First-principles data

Mg2SeI2 (R-3m) by MACE-MPA-0+D3(BJ) (machine-learned potential) => unit cell volume (hexagonal axes) 409.4 Å³, number of atoms in the cell 15
CdAl$_4$Sb$_4$S (R3m, no. 160) by r2SCAN meta-GGA => unit cell volume (hexagonal axes, 30 atoms) 859.9 Å³
TlAsTe$_2$ (R3m, no. 160) by MACE-MPA-0 (machine-learned potential) => unit cell volume (hexagonal axes, 12 atoms) 380.1 Å³, volume per atom 31.67 Å³
lead(II) thiocyanate (C2/c, no. 15) by r²SCAN+rVV10 => unit cell volume 513.2 Å³, number of atoms in the cell 28
LiNiAl2 (P63/mmc) by r2SCAN meta-GGA => unit cell volume 110.1 Å³, number of atoms in the cell 8
TiSn2S4Se2 (Cm) by PBE+D3(BJ) => unit cell volume 401.3 Å³, number of atoms in the cell 18
Y$_2$Tc$_2$O$_7$ (Fd$\bar{3}$m, no. 227) by r2SCAN meta-GGA => unit cell volume 1067 Å³, number of atoms in the cell 88
CsO$_2$Cl (Cmcm, no. 63) by r2SCAN meta-GGA => unit cell volume (Z = 4) 368.1 Å³
Lu$_2$ScGa$_9$ (P$\bar{3}$m1, no. 164) by DFT (PBE) => unit cell volume 221.0 Å³, number of formula units Z 1
MgAl$_5$ (P$\bar{6}$2m, no. 189) by DFT (PBEsol) => unit cell volume (6 atoms) 102.9 Å³
θ-dinickel silicide by DFT (PBE) => unit cell volume (6 atoms) 66.26 Å³
La$_3$Co$_{14}$Ir (P$\bar{6}$2m, no. 189) by r2SCAN meta-GGA => unit cell volume (18 atoms) 270.5 Å³